Simulation summary

Compound; Symmetry; Case; Method; Remark; Result
ramsdellite TiO2; -; at 300 K; DFT (r2SCAN); -; "lattice contribution to the thermal conductivity along a within one grain of size 100 nm 3.2 W/mK; phonon thermal conductivity in the b direction inside one 100 nm grain 8.3 W/mK; lattice thermal conductivity along the c axis within a single 100 nm grain 3.0 W/mK"
monolayer phosphorene on TiS2; -; -; r2SCAN+rVV10 with HSE06 band edges; this method failed a lab check: a barrier's change between two contacts, against spectra; "n-type barrier height 1.295 eV; p-type barrier height 0.222 eV"
Na2Co2F7; C2/m; -; hybrid DFT (HSE06); -; theoretical smallest valence-to-conduction band separation at the same k-point 2.14 eV
Ca3Pd8Ag; R3m; -; DFT (r2SCAN); -; "4d-projected electron count per Pd site in the occupied bands 9.5; centroid of the occupied Pd 4d PDOS (E_F = 0) -2.69 eV; 4d-projected electron count per Ag site in the occupied bands 9.9; centroid of the occupied Ag 4d PDOS (E_F = 0) -4.36 eV"